DFT results

- Cu2CdGeTe3Se (Cm), electrons: HSE06 + SOC largest ratio of power factor to scattering time at 300 K with a thermopower of at least 100 μV/K in magnitude 2.7 ×10¹⁰ W/(m K² s), largest ratio of power factor to scattering time at 600 K with a thermopower of at least 100 μV/K in magnitude 9.8 ×10¹⁰ W/(m K² s)
- Ba7Pd(BO3)6 (R-3), n-type conduction: r2SCAN + SOC (remark: The electrons are so heavy that they may hop rather than move in bands, which the calculation assumes) (S²σ/τ)_max at T = 300 K 0.59 ×10¹⁰ W/(m K² s), (S²σ/τ)_max at T = 600 K 0.32 ×10¹⁰ W/(m K² s), (S²σ/τ)_max at T = 900 K 0.22 ×10¹⁰ W/(m K² s)
- Ca6Sn2NF (Fm-3m), n-type conduction: r2SCAN + SOC (remark: The undoped crystal's own electrons and holes change the coefficient by 10 μV/K or more up to 10¹⁸ per cm³ at 600 K and up to 10¹⁹ at 900 K, and the second set's often at heavier doping and lower temperature too. Those values hang on the gap, and on giving electrons and holes the same relaxation time. r2SCAN usually makes a gap too narrow. HSE06 gives these bands a gap of 0.51 eV) (S²σ/τ)_max at T = 300 K 4.6 ×10¹⁰ W/(m K² s), (S²σ/τ)_max at T = 600 K 13 ×10¹⁰ W/(m K² s), (S²σ/τ)_max at T = 900 K 22 ×10¹⁰ W/(m K² s)
- IOF3 (P2_12_12_1), hole carriers: HSE06 + SOC (S²σ/τ)_max at T = 300 K 5.3 ×10¹⁰ W/(m K² s), (S²σ/τ)_max at T = 600 K 13 ×10¹⁰ W/(m K² s), (S²σ/τ)_max at T = 900 K 19 ×10¹⁰ W/(m K² s)
- Ba4SrTe5 (R-3m), n-type conduction: r2SCAN + SOC largest ratio of power factor to scattering time at 900 K with a thermopower of at least 100 μV/K in magnitude 38 ×10¹⁰ W/(m K² s)
- LaTaO4 (Pbca), hole carriers: r2SCAN + SOC (S²σ/τ)_max at T = 300 K 16 ×10¹⁰ W/(m K² s), (S²σ/τ)_max at T = 600 K 31 ×10¹⁰ W/(m K² s), (S²σ/τ)_max at T = 900 K 35 ×10¹⁰ W/(m K² s)
- InSbSe3 (Cmc21), electrons: r2SCAN + SOC (remark: The undoped crystal's own electrons and holes change the coefficient by 10 μV/K or more up to 10¹⁸ per cm³ at 600 K and up to 10¹⁹ at 900 K, and the second set's often at heavier doping and lower temperature too. Those values hang on the gap, and on giving electrons and holes the same relaxation time. r2SCAN usually makes a gap too narrow. HSE06 gives these bands a gap of 0.58 eV) largest ratio of power factor to scattering time at 300 K with a thermopower of at least 100 μV/K in magnitude 3.1 ×10¹⁰ W/(m K² s), largest ratio of power factor to scattering time at 600 K with a thermopower of at least 100 μV/K in magnitude 13 ×10¹⁰ W/(m K² s)
- Sr3SbN (P6_3/mmc), hole carriers: HSE06 + SOC largest ratio of power factor to scattering time at 600 K with a thermopower of at least 100 μV/K in magnitude 6.8 ×10¹⁰ W/(m K² s)
- Cd2TeSe (P3m1), hole carriers: r2SCAN + SOC (remark: The undoped crystal's own electrons and holes change the coefficient by 10 μV/K or more up to 10¹⁸ per cm³ at 600 K and up to 10¹⁹ at 900 K, and the second set's often at heavier doping and lower temperature too. Those values, of which some even have their sign reversed, hang on the gap, and on giving electrons and holes the same relaxation time. r2SCAN usually makes a gap too narrow. HSE06 gives these bands a gap of 0.78 eV) (S²σ/τ)_max at T = 300 K 3.7 ×10¹⁰ W/(m K² s), (S²σ/τ)_max at T = 600 K 10 ×10¹⁰ W/(m K² s), (S²σ/τ)_max at T = 900 K 18 ×10¹⁰ W/(m K² s)
- RuAsP (Pmn21), holes: r2SCAN + SOC (remark: The undoped crystal's own electrons and holes change the coefficient by 10 μV/K or more up to 10¹⁸ per cm³ at 600 K and up to 10¹⁹ at 900 K, and the second set's often at heavier doping and lower temperature too. Those values hang on the gap, and on giving electrons and holes the same relaxation time. r2SCAN usually makes a gap too narrow. HSE06 gives these bands a gap of 0.98 eV) (S²σ/τ)_max at T = 300 K 30 ×10¹⁰ W/(m K² s), (S²σ/τ)_max at T = 600 K 84 ×10¹⁰ W/(m K² s), (S²σ/τ)_max at T = 900 K 120 ×10¹⁰ W/(m K² s)
- Ga8SbAs7 (F-43m), n-type conduction: HSE06 + SOC (S²σ/τ)_max at T = 300 K 2.1 ×10¹⁰ W/(m K² s), (S²σ/τ)_max at T = 600 K 11 ×10¹⁰ W/(m K² s), (S²σ/τ)_max at T = 900 K 28 ×10¹⁰ W/(m K² s)
- CaS3O10 (P21/c), holes: r2SCAN + SOC (remark: The holes are so heavy that they may hop rather than move in bands, which the calculation assumes) (S²σ/τ)_max at T = 300 K 3.3 ×10¹⁰ W/(m K² s), (S²σ/τ)_max at T = 600 K 3.1 ×10¹⁰ W/(m K² s), (S²σ/τ)_max at T = 900 K 3.0 ×10¹⁰ W/(m K² s)
- MgS (R3m), n-type conduction: r2SCAN + SOC (S²σ/τ)_max at T = 300 K 2.2 ×10¹⁰ W/(m K² s), (S²σ/τ)_max at T = 600 K 6.3 ×10¹⁰ W/(m K² s), (S²σ/τ)_max at T = 900 K 19 ×10¹⁰ W/(m K² s)
- BeZnSi2P4 (I-4), electrons: HSE06 + SOC (S²σ/τ)_max at T = 300 K 12 ×10¹⁰ W/(m K² s), (S²σ/τ)_max at T = 600 K 33 ×10¹⁰ W/(m K² s), (S²σ/τ)_max at T = 900 K 60 ×10¹⁰ W/(m K² s)
- CaGa2As2 (P6_3/mmc), n-type conduction: HSE06 + SOC (S²σ/τ)_max at T = 300 K 21 ×10¹⁰ W/(m K² s), (S²σ/τ)_max at T = 600 K 58 ×10¹⁰ W/(m K² s), (S²σ/τ)_max at T = 900 K 100 ×10¹⁰ W/(m K² s)
- Ba4SnF10 (I4/m), hole carriers: r2SCAN + SOC (remark: The holes are so heavy that they may hop rather than move in bands, which the calculation assumes) (S²σ/τ)_max at T = 300 K 8.5 ×10¹⁰ W/(m K² s), (S²σ/τ)_max at T = 600 K 8.2 ×10¹⁰ W/(m K² s), (S²σ/τ)_max at T = 900 K 6.8 ×10¹⁰ W/(m K² s)